Simulation summary

| compound | symmetry | method | result |
|---|---|---|---|
| CaBiCl2 | #166 | r2SCAN+rVV10 | volume of the unit cell (hexagonal axes) 747.6 Å³; number of formula units Z 6 |
| Na2BaTi2Si4O14 | Ima2 | r2SCAN meta-GGA | volume of the unit cell (Z = 4) 1174 Å³ |
| Mg8RhGa2 | C2/m | r2SCAN meta-GGA | volume of the unit cell 427.2 Å³; number of formula units Z 2; volume per atom 19.42 Å³ |
| tetradymite-type Sb2Te2Se | - | HSE06+D3 | volume of the unit cell (hexagonal axes, 15 atoms) 443.4 Å³; volume per atom 29.56 Å³ |
| Al2S2Se | #71 | rev-vdW-DF2 | volume of the unit cell 194.9 Å³; number of formula units Z 2 |
| Sc3TiFe2Si4 | #8 | DFT (PBE) | volume of the unit cell 313.6 Å³; number of formula units Z 2 |
| CsPtP | #14 | r2SCAN meta-GGA | volume of the unit cell (12 atoms) 341.9 Å³ |
| VSi4 | #229 | MACE-MPA-0 (machine-learned potential) | volume of the unit cell 158.2 Å³; number of atoms in the cell 10 |